Compound	Space group	Theory	Effective mass of electrons [m_e]
BaPbWO6	P312	PBEsol	0.45